HSE predicts that In₂Cd₂Zn₃S₈ (F222, no. 22) (-2.4% equibiaxial strain in (001)) has a theoretical band-gap energy of 2.32 eV.

GGA-PBEsol predicts that La₂Sb (P4/nmm, no. 129) has a ρλ figure of merit for c-axis transport of 37.33 10⁻¹⁶ Ω m².